DFT results

Crystal & Symmetry & System & Theory & Result \\
\hline
Ti3O5(SeO3) & P1 & - & HSE06 & calculated least direct gap 4.16 eV; calculated band gap with spin-orbit coupling 3.94 eV \\
CaHfIr & P4/nmm & - & PBEsol & lowest optical phonon at the zone centre (negative if imaginary) 83.89 cm⁻¹ \\
Sm6Co2Ga & Immm & - & r2SCAN & shear modulus 22.4 GPa; Young's modulus 58.3 GPa; Poisson ratio 0.30; density 7.78 g/cm³; hydrostatic bulk modulus 49.2 GPa; universal anisotropy index 0.08 \\
orthorhombic ScPd$_{4}$Cu & Cmmm, No. 65 & - & r2SCAN & interband ε2 (0.5 eV) 52; interband ε2 (0.75 eV) 41; interband ε2 (1 eV) 29; interband ε2 (1.25 eV) 25; interband ε2 (1.5 eV) 25; interband ε2 (2 eV) 23 \\
trigonal ScAl$_{5}$N$_{6}$ & P31m, No. 157 & neutral O$_{i}$ center, 36-atom cell & CAM-B3LYP & calculated widest gap near the Fermi level 7.880 eV; calculated gap between filled and empty levels 7.880 eV \\
orthorhombic SrZrSe$_{3}$ & Pnma, No. 62 & - & HSE06 & calculated band gap 0.82 eV \\
tetragonal Pt$_{2}$AgGa & P4/mmm, No. 123 & - & r2SCAN & shear modulus 67 GPa; Young's modulus 180 GPa \\
triclinic Er$_{6}$MnAl$_{5}$O$_{18}$ & P-1, No. 2 & - & r²SCAN0 & volume 10.0 Å³/atom \\